Computed values

Ba2GeAs2 (space group No. 14) by G₀W₀@r2SCAN (with r2SCAN's spin-orbit coupling added) => calculated energy difference between the lowest direct and fundamental quasiparticle gaps (G₀W₀ including spin–orbit coupling) 0.24 eV
hexagonal InGaO3 by G₀W₀@r2SCAN (with r2SCAN's spin-orbit coupling added) => calculated energy difference between the lowest direct and fundamental quasiparticle gaps (G₀W₀ including spin–orbit coupling) 0.30 eV